Sr3Pd4Ga4 in I-43m, no. 217 by r2SCAN meta-GGA -> unscreened Drude ħω_p 2.78 eV, lowest bulk plasmon energy 10.45 eV, Q_LSP (−ε′/ε″) at 633 nm 1.0, opaque-surface solar absorptance α_sol 37 %, visible light transmittance of a 10 nm film 48 %, absorptive part ε2 of the interband dielectric function averaged from 800 to 2500 nm 51
NaPu4Br10 in I4/m by r²SCAN+U -> electric field gradient Vzz at Na -0.04 ×10²¹ V/m²
SnGe6C in P3m1, no. 156 by DFT-LDA -> volume 20.8 A^3/atom
BaCr5S8 in C2/m, no. 12 by r2SCAN meta-GGA -> enthalpy of formation -1.23 eV per atom
TlAgMoCl6 in P2_1, no. 4 by r²SCAN+U+rVV10 -> Ag-projected spin moment magnitude from a calculation with spin-orbit coupling 0.29 μB, Mo-projected spin moment magnitude from a calculation with spin-orbit coupling 1.97 μB, total ms (with SOC) 2.00 μB per formula unit
Nb on a BeTe (001) substrate by r2SCAN meta-GGA -> specific interfacial energy 0.76 J/m²
LiTl3Te2Se6 in C2/m by r²SCAN+rVV10 -> cohesive energy per atom 2.87 eV per atom, mass density 6.97 g/cm3, ΔHf (incl. SOC) -0.348 eV per atom
MgLiCuGeSTe3 in P1, no. 1 by DFT (PBEsol) -> volume 26.3 A^3/atom
MnSbTe3 in Pnma, no. 62 by r²SCAN+rVV10 -> average Mn Bader charge 0.94 e, average Sb Bader charge 0.58 e, average Te Bader charge -0.51 e
Sr3SiO in Imma, no. 74 by r²SCAN+SOC (remark: The undoped crystal's own electrons and holes change the coefficient by 10 μV/K or more up to 10¹⁸ per cm³ at 600 K and up to 10¹⁹ at 900 K, and the second set's often at heavier doping and lower temperature too. Those values hang on the gap, and on giving electrons and holes the same relaxation time. r2SCAN usually makes a gap too narrow. HSE06 gives these bands a gap of 0.58 eV) -> intrinsic Seebeck coefficient at 300 K with DOS scattering 122 μV K⁻¹, intrinsic Seebeck coefficient at 600 K with DOS scattering -4 μV K⁻¹, intrinsic Seebeck coefficient at 900 K with DOS scattering -30 μV K⁻¹
filled skutterudite SrFe4Sb12 by r2SCAN meta-GGA -> Fe-projected spin moment magnitude from a calculation with spin-orbit coupling 1.47 μB
trirutile-type MgTa2O6, calculated at 600 K by r2SCAN meta-GGA -> median mean free path (MFP) of heat-conducting phonons 8.3 nm, thermal-conductivity-weighted median phonon group velocity 3.1 km/s, κ-weighted median phonon relaxation time 2.4 ps
RbSO2H in C2/m, no. 12, nitrogen-for-oxygen substitution (N_O) (site 2 of 3), sublattice concentration 1/16 by r2SCAN meta-GGA -> substitutional energy 4.90 eV
AgCuAl2Se4 in I-42m, no. 121 by r2SCAN meta-GGA -> low-frequency dielectric constant 8.7
LiHg2BSe4 in I-4, no. 82, under biaxial strain of +1.5% in the (001) plane by PBE0 -> lowest Γ-point phonon frequency excluding acoustic modes (imaginary reported as negative) 32.45 cm⁻¹
Bi2GeTe4 in R-3m, no. 166 by vdW-DF-cx -> mass density 7.50 g/cm3, decomposition energy (negative if stable) 4 meV atom⁻¹ [experiment: density = 7.512 g/cm³ (trigonal, calculated from X-ray cell)]